Compound  Symmetry  Functional  Remark  Energy of mixing from Sc4SbTe4 and Sc4SbS4 in the C2/m structure [meV/atom]
Sc4SbTe2S2  C2/m, #12  LDA  doubtful: it includes the strain energy of another functional's geometry  -0.099